Calculated properties

According to r²SCAN+U, K₃FeP₂O₈ (space group No. 164) has a distance between the nearest phosphorus and oxygen atoms of 1.51 Å, a distance between the nearest iron and oxygen atoms of 2.02 Å and a distance between the nearest potassium and oxygen atoms of 2.57 Å.
According to DFT (r2SCAN), Ca3MgNp2N6 (space group C2/m) has a distance between the nearest neptunium and nitrogen atoms of 2.02 Å, a distance between the nearest magnesium and nitrogen atoms of 2.19 Å and a distance between the nearest calcium and nitrogen atoms of 2.46 Å.
At the DFT (r2SCAN) level, Sc₅NS₄ (space group No. 139) shows a distance between the nearest scandium and nitrogen atoms of 2.11 Å and a distance between the nearest scandium and sulfur atoms of 2.54 Å.
According to DFT (r2SCAN), Pt₃PdRh₃ (space group No. 148) has a smallest rhodium–rhodium separation d_min of 2.68 Å, a distance between the nearest rhodium and platinum atoms of 2.71 Å and a distance between the nearest rhodium and palladium atoms of 2.72 Å.